Computed values

SOGGA gives MoV2TaC4 (space group Pmm2, orthorhombic) a unit cell volume of 77.25 Å³ and a number of formula units Z of 1.
MACE-MPA-0+D3(BJ) (machine-learned potential) gives Cd3SSe2 (space group Cmc21) a unit cell volume of 664.4 Å³ and a number of atoms in the cell of 24.
GGA-PBEsol gives Ac2SeH4 (space group R-3m) a unit cell volume (hexagonal axes, 21 atoms) of 350.0 Å³ and a volume per atom of 16.67 Å³.
AM05 gives TaNiSi (space group F-43m, cubic) a unit cell volume (12 atoms) of 175.8 Å³.